| formula | space group | method | effective mass of electrons [mₑ] |
|---|---|---|---|
| K2PbThTe4 | P2/m | r2SCAN+rVV10 | 0.85 |